compound  space group  theory  remark  result
Ba4ZnBi5  C2/m  DFT-HSE06  -  unit-cell volume (Z = 2) 764.8 Å³; volume per atom 38.24 Å³
SiO2  I-4  MACE-MPA-0 (machine-learned potential)  doubtful  volume of the unit cell 397.3 Å³; number of formula units Z 8; volume per atom 16.55 Å³
Ag2HgV2O7  P-42_1m  PBE+U  -  volume of the unit cell 418.6 Å³; number of formula units Z 2
Ta2WNi  P4/mmm  DFT-HSE06  -  unit-cell volume (Z = 1) 62.29 Å³
K2AgYb3S6  C2/m  DFT-PBEsol  -  unit cell volume (Z = 2) 546.0 Å³
BaMgTe2  Pnma  r2SCAN+rVV10  -  volume of the conventional unit cell (16 atoms) 580.2 Å³
InGa2AlAs4  Cm  DFT-PBE  -  unit cell volume 401.2 Å³; number of formula units Z 2; volume per atom 25.07 Å³
Ca4PSbO  I4mm  SevenNet-l3i5 (machine-learned potential)  -  cell volume (Z = 2) 339.3 Å³
BaLa2In2Se7  Pbam  DFT-HSE06  -  cell volume (Z = 2) 670.1 Å³
Cs2BiF7  Fmm2  r2SCAN+rVV10  -  unit cell volume 932.8 Å³; number of atoms in the cell 40
Mg2Sn3O8  C2/m  PET-OMAD-S+D3(BJ) (machine-learned potential)  -  conventional cell volume (26 atoms) 318.1 Å³
Cd3Hg3S2Te4  P3m1  PET-MAD-S 1.6 (machine-learned potential)  -  cell volume (Z = 1) 384.3 Å³